Crystal, Space group, Method, Result
Ba2Ca4Ni, I4/mmm, r2SCAN meta-GGA, plasma frequency 1.61 eV; rms Fermi velocity 3.13 ×10⁵ m/s; resistivity times mean free path 64.0 ×10⁻¹⁶ Ω m²; lowest plasma frequency 1.46 eV; highest plasma frequency 1.68 eV; resistivity times mean free path along best axis 60.5 ×10⁻¹⁶ Ω m²
TlGaTe2, I4/mcm, r²SCAN+rVV10 and r²SCAN, strongest infrared line 178 cm-1; strongest infrared line's intensity 352 km/mol; total infrared intensity 757 km/mol; highest polar longitudinal frequency 209 cm-1